Calculated properties

Zr2O(AsO4)2 [Cmce] by r2SCAN → S_vib at 50 K 14 J/(mol K), S_vib at 100 K 62 J/(mol K), S_vib at 200 K 165 J/(mol K), S_vib at 298 K 250 J/(mol K), S_vib at 600 K 437 J/(mol K), S_vib at 1000 K 593 J/(mol K)
cubic vanadium nitride (VN) by r2SCAN → S_vib at 50 K 0.8 J/(mol K), S_vib at 100 K 6.4 J/(mol K), S_vib at 200 K 21.2 J/(mol K), S_vib at 298 K 34.8 J/(mol K), S_vib at 600 K 64.8 J/(mol K), S_vib at 1000 K 89.0 J/(mol K); vs experiment: standard entropy 8.91 cal/(mol K) (298 K, S298 - S0, without zero-point entropy)